Simulation summary

| Formula | Space group | Theory | ω_p,mid/ω_p,max (principal values) | Flat-surface solar absorptance [%] | Daylight transmittance at a film thickness of 200 nm [%] | −ε_1/ε_2 at 555 nm | 555 nm reflectivity [%] | Reflectivity difference ΔR between polarisations at λ = 555 nm [points] |
|---|---|---|---|---|---|---|---|---|
| I1 Si1 Y1 | P-3m1 | r2SCAN meta-GGA | 1 | 51 | 2 | 0.00 | 34 | 2 |